Computed values

Compound	Space group	Case	Theory	Remark	Result
KAu(SO4)2	C2/c	electrons	HSE06+SOC	The electrons are so heavy that they may hop rather than move in bands, which the calculation assumes	Seebeck coefficient at 600 K (doping 1e+18 per cm³) -786 μV/K; Seebeck coefficient at 600 K (doping 1e+19 per cm³) -587 μV/K; Seebeck coefficient at 600 K (doping 1e+20 per cm³) -388 μV/K; Seebeck coefficient at 600 K (doping 1e+21 per cm³) -185 μV/K
PdGeS	Pca2_1, no. 29	hole carriers	r2SCAN+SOC	The undoped crystal's own electrons and holes change the coefficient by 10 μV/K or more up to 10¹⁸ per cm³ at 300 K, up to 10¹⁹ at 600 K and up to 10²⁰ at 900 K, and the second set's often at heavier doping and lower temperature too. Those values, of which some even have their sign reversed, hang on the gap, and on giving electrons and holes the same relaxation time. r2SCAN usually makes a gap too narrow. HSE06 gives these bands a gap of 0.46 eV	Seebeck coefficient at 600 K (doping 1e+18 per cm³) -87 μV/K; Seebeck coefficient at 600 K (doping 1e+19 per cm³) 225 μV/K; Seebeck coefficient at 600 K (doping 1e+20 per cm³) 237 μV/K; Seebeck coefficient at 600 K (doping 1e+21 per cm³) 112 μV/K
Al2Ge2O7	C2/c	electrons	HSE06+SOC	-	Seebeck coefficient at 600 K (doping 1e+18 per cm³) -466 μV/K; Seebeck coefficient at 600 K (doping 1e+19 per cm³) -271 μV/K; Seebeck coefficient at 600 K (doping 1e+20 per cm³) -105 μV/K
Cs2PtC2	P-3m1	holes	r2SCAN+SOC	The undoped crystal's own electrons and holes change the coefficient by 10 μV/K or more up to 10¹⁸ per cm³ at 900 K, and the second set's often at heavier doping and lower temperature too. Those values hang on the gap, and on giving electrons and holes the same relaxation time. r2SCAN usually makes a gap too narrow. HSE06 gives these bands a gap of 1.53 eV	Seebeck coefficient at 600 K (doping 1e+18 per cm³) 710 μV/K; Seebeck coefficient at 600 K (doping 1e+19 per cm³) 512 μV/K; Seebeck coefficient at 600 K (doping 1e+20 per cm³) 312 μV/K; Seebeck coefficient at 600 K (doping 1e+21 per cm³) 102 μV/K
CsCu3O2	P-3m1, no. 164	hole carriers	HSE06+SOC	-	Seebeck coefficient at 600 K (doping 1e+18 per cm³) 691 μV/K; Seebeck coefficient at 600 K (doping 1e+19 per cm³) 494 μV/K; Seebeck coefficient at 600 K (doping 1e+20 per cm³) 301 μV/K; Seebeck coefficient at 600 K (doping 1e+21 per cm³) 129 μV/K
BaCaZnTe3	Cmcm, no. 63	hole carriers	HSE06+SOC	-	Seebeck coefficient at 600 K (doping 1e+18 per cm³) 551 μV/K; Seebeck coefficient at 600 K (doping 1e+19 per cm³) 357 μV/K; Seebeck coefficient at 600 K (doping 1e+20 per cm³) 185 μV/K; Seebeck coefficient at 600 K (doping 1e+21 per cm³) 57 μV/K
InNbO3	R-3, no. 148	CB electrons	HSE06+SOC	-	Seebeck coefficient at 600 K (doping 1e+18 per cm³) -770 μV/K; Seebeck coefficient at 600 K (doping 1e+19 per cm³) -571 μV/K; Seebeck coefficient at 600 K (doping 1e+20 per cm³) -373 μV/K; Seebeck coefficient at 600 K (doping 1e+21 per cm³) -173 μV/K
Ba2ZnO3	C2/c, no. 15	CB electrons	HSE06+SOC	-	Seebeck coefficient at 600 K (doping 1e+18 per cm³) -460 μV/K; Seebeck coefficient at 600 K (doping 1e+19 per cm³) -267 μV/K; Seebeck coefficient at 600 K (doping 1e+20 per cm³) -113 μV/K; Seebeck coefficient at 600 K (doping 1e+21 per cm³) -64 μV/K
orthorhombic CaTiO3	Pnma, no. 62	hole carriers	r2SCAN+SOC	-	Seebeck coefficient at 600 K (doping 1e+18 per cm³) 868 μV/K; Seebeck coefficient at 600 K (doping 1e+19 per cm³) 670 μV/K; Seebeck coefficient at 600 K (doping 1e+20 per cm³) 472 μV/K; Seebeck coefficient at 600 K (doping 1e+21 per cm³) 276 μV/K
cubic Ca2Sn	-	hole carriers	r2SCAN+SOC	The undoped crystal's own electrons and holes change the coefficient by 10 μV/K or more up to 10¹⁸ per cm³ at 600 K and up to 10²⁰ at 900 K, and the second set's often at heavier doping and lower temperature too. Those values, of which some even have their sign reversed, hang on the gap, and on giving electrons and holes the same relaxation time. r2SCAN usually makes a gap too narrow. HSE06 gives these bands a gap of 0.93 eV	Seebeck coefficient at 600 K (doping 1e+18 per cm³) 601 μV/K; Seebeck coefficient at 600 K (doping 1e+19 per cm³) 641 μV/K; Seebeck coefficient at 600 K (doping 1e+20 per cm³) 447 μV/K; Seebeck coefficient at 600 K (doping 1e+21 per cm³) 258 μV/K
rock-salt ZnO	Fm-3m	holes	r2SCAN+SOC	-	Seebeck coefficient at 600 K (doping 1e+18 per cm³) 865 μV/K; Seebeck coefficient at 600 K (doping 1e+19 per cm³) 667 μV/K; Seebeck coefficient at 600 K (doping 1e+20 per cm³) 468 μV/K; Seebeck coefficient at 600 K (doping 1e+21 per cm³) 272 μV/K
Mg3ZnS4	P-43m, no. 215	hole carriers	r2SCAN+SOC	-	Seebeck coefficient at 600 K (doping 1e+18 per cm³) 769 μV/K; Seebeck coefficient at 600 K (doping 1e+19 per cm³) 570 μV/K; Seebeck coefficient at 600 K (doping 1e+20 per cm³) 374 μV/K; Seebeck coefficient at 600 K (doping 1e+21 per cm³) 187 μV/K
LaTaON2	Fmmm	holes	r2SCAN+SOC	The undoped crystal's own electrons and holes change the coefficient by 10 μV/K or more up to 10¹⁹ per cm³ at 900 K, and the second set's often at heavier doping and lower temperature too. Those values hang on the gap, and on giving electrons and holes the same relaxation time. r2SCAN usually makes a gap too narrow. HSE06 gives these bands a gap of 1.60 eV	Seebeck coefficient at 600 K (doping 1e+18 per cm³) 693 μV/K; Seebeck coefficient at 600 K (doping 1e+19 per cm³) 495 μV/K; Seebeck coefficient at 600 K (doping 1e+20 per cm³) 301 μV/K; Seebeck coefficient at 600 K (doping 1e+21 per cm³) 126 μV/K
Ba2TiS4	P2_1/m, no. 11	hole carriers	r2SCAN+SOC	-	Seebeck coefficient at 600 K (doping 1e+18 per cm³) 713 μV/K; Seebeck coefficient at 600 K (doping 1e+19 per cm³) 515 μV/K; Seebeck coefficient at 600 K (doping 1e+20 per cm³) 317 μV/K; Seebeck coefficient at 600 K (doping 1e+21 per cm³) 123 μV/K
TbVO4	I4_1/amd, no. 141	CB electrons	r2SCAN+SOC	-	Seebeck coefficient at 600 K (doping 1e+18 per cm³) -606 μV/K; Seebeck coefficient at 600 K (doping 1e+19 per cm³) -408 μV/K; Seebeck coefficient at 600 K (doping 1e+20 per cm³) -217 μV/K; Seebeck coefficient at 600 K (doping 1e+21 per cm³) -73 μV/K
YBi2O4F	P4/mmm, no. 123	hole carriers	HSE06+SOC	-	Seebeck coefficient at 600 K (doping 1e+18 per cm³) 738 μV/K; Seebeck coefficient at 600 K (doping 1e+19 per cm³) 540 μV/K; Seebeck coefficient at 600 K (doping 1e+20 per cm³) 342 μV/K; Seebeck coefficient at 600 K (doping 1e+21 per cm³) 149 μV/K
Ba2SiS4	Pnma	holes	HSE06+SOC	-	Seebeck coefficient at 600 K (doping 1e+18 per cm³) 740 μV/K; Seebeck coefficient at 600 K (doping 1e+19 per cm³) 542 μV/K; Seebeck coefficient at 600 K (doping 1e+20 per cm³) 344 μV/K; Seebeck coefficient at 600 K (doping 1e+21 per cm³) 148 μV/K
BiTeS	C2/m, no. 12	hole carriers	HSE06+SOC	-	Seebeck coefficient at 600 K (doping 1e+18 per cm³) -120 μV/K; Seebeck coefficient at 600 K (doping 1e+19 per cm³) -107 μV/K; Seebeck coefficient at 600 K (doping 1e+20 per cm³) 32 μV/K; Seebeck coefficient at 600 K (doping 1e+21 per cm³) 42 μV/K
beta-Zn2V2O7	C2/m	holes	r2SCAN+SOC	-	Seebeck coefficient at 600 K (doping 1e+18 per cm³) 761 μV/K; Seebeck coefficient at 600 K (doping 1e+19 per cm³) 562 μV/K; Seebeck coefficient at 600 K (doping 1e+20 per cm³) 366 μV/K; Seebeck coefficient at 600 K (doping 1e+21 per cm³) 179 μV/K
Cs3(B12H12)Cl	R-3m, no. 166	CB electrons	r2SCAN+SOC	-	Seebeck coefficient at 600 K (doping 1e+18 per cm³) -502 μV/K; Seebeck coefficient at 600 K (doping 1e+19 per cm³) -308 μV/K; Seebeck coefficient at 600 K (doping 1e+20 per cm³) -151 μV/K; Seebeck coefficient at 600 K (doping 1e+21 per cm³) -62 μV/K
BiIn2S4	Imma, no. 74	CB electrons	HSE06+SOC	-	Seebeck coefficient at 600 K (doping 1e+18 per cm³) -8 μV/K; Seebeck coefficient at 600 K (doping 1e+19 per cm³) -8 μV/K; Seebeck coefficient at 600 K (doping 1e+20 per cm³) -8 μV/K; Seebeck coefficient at 600 K (doping 1e+21 per cm³) -6 μV/K
Sr2GaGeN	P2_1/m, no. 11	CB electrons	r2SCAN+SOC	The undoped crystal's own electrons and holes change the coefficient by 10 μV/K or more up to 10¹⁸ per cm³ at 300 K, up to 10²⁰ at 600 K and up to 10²⁰ at 900 K, and the second set's often at heavier doping and lower temperature too. Those values, of which some even have their sign reversed, hang on the gap, and on giving electrons and holes the same relaxation time. r2SCAN usually makes a gap too narrow. HSE06 gives these bands a gap of 0.50 eV	Seebeck coefficient at 600 K (doping 1e+18 per cm³) 111 μV/K; Seebeck coefficient at 600 K (doping 1e+19 per cm³) -46 μV/K; Seebeck coefficient at 600 K (doping 1e+20 per cm³) -215 μV/K; Seebeck coefficient at 600 K (doping 1e+21 per cm³) -71 μV/K
YCuS2	Pnma, no. 62	CB electrons	r2SCAN+SOC	-	Seebeck coefficient at 600 K (doping 1e+18 per cm³) -689 μV/K; Seebeck coefficient at 600 K (doping 1e+19 per cm³) -491 μV/K; Seebeck coefficient at 600 K (doping 1e+20 per cm³) -294 μV/K; Seebeck coefficient at 600 K (doping 1e+21 per cm³) -118 μV/K
IrSbS4	C2/m, no. 12	hole carriers	HSE06+SOC	-	Seebeck coefficient at 600 K (doping 1e+18 per cm³) 753 μV/K; Seebeck coefficient at 600 K (doping 1e+19 per cm³) 555 μV/K; Seebeck coefficient at 600 K (doping 1e+20 per cm³) 360 μV/K; Seebeck coefficient at 600 K (doping 1e+21 per cm³) 178 μV/K